Crystal	Space group	Theory	Result
InLa4Sb2	I-42d	r²SCAN+rVV10	energy above hull 21 meV/atom; cohesive energy 4.67 eV/atom; states at Fermi level 0.86 per eV per atom; unenhanced Sommerfeld coefficient 14.14 mJ/(mol K²); density 6.59 g/cm³; formation energy with spin-orbit coupling -1.076 eV/atom
CrTlTe2	P-3m1	r²SCAN+rVV10	energy above hull 0.0 meV/atom; cohesive energy 3.21 eV/atom; states at Fermi level 0.15 per eV per atom; unenhanced Sommerfeld coefficient 1.44 mJ/(mol K²); density 7.47 g/cm³; formation energy with spin-orbit coupling -0.399 eV/atom
Al2InSb3	I-4m2	PET-OMAD-S (machine-learned potential)	lowest optical phonon at the zone centre (negative if imaginary) 47.32 cm⁻¹; mean linear thermal expansion coefficient at 300 K 2.628 10⁻⁶/K; mean Grüneisen parameter at 300 K 0.293; heat capacity at constant pressure at 300 K 139.86 J/(mol K); entropy at 298.15 K 222.00 J/(mol K)
Mo4VTi3	Immm	DFT-r2SCAN	energy above hull 57 meV/atom; cohesive energy 5.22 eV/atom; states at Fermi level 1.16 per eV per atom; unenhanced Sommerfeld coefficient 21.76 mJ/(mol K²); density 7.77 g/cm³
Ru5CoTa6	C2/m	DFT-r2SCAN	energy above hull 34 meV/atom; cohesive energy 7.35 eV/atom; states at Fermi level 0.54 per eV per atom; unenhanced Sommerfeld coefficient 15.2 mJ/(mol K²); density 14.67 g/cm³; formation energy with spin-orbit coupling -0.365 eV/atom
Pb2SnNb3O9	Cmmm	PBEsol+DMFT	electronic heat capacity coefficient γ 17.28 mJ/(mol K²)
ZrRhP	Pnma	DFT-r2SCAN	energy above hull 0.0 meV/atom; cohesive energy 6.23 eV/atom; states at Fermi level 0.08 per eV per atom; unenhanced Sommerfeld coefficient 0.54 mJ/(mol K²); density 8.15 g/cm³
SrMg3	Fm-3m	DFT-PBEsol	lowest optical phonon at the zone centre (negative if imaginary) 152.2 cm⁻¹; mean linear thermal expansion coefficient at 300 K 26.92 10⁻⁶/K; mean Grüneisen parameter at 300 K 1.559; heat capacity at constant pressure at 300 K 100.96 J/(mol K); entropy at 298.15 K 151.92 J/(mol K)